First-principles data

Cs2OsBr2F4 in Fmmm, #69; r²SCAN+rVV10; energy above hull (E_hull): 27 meV atom⁻¹; crystal binding energy relative to isolated atoms: 3.92 eV/atom; ρ: 5.38 g/cm^3; ΔE_f with SOC: -2.080 eV/atom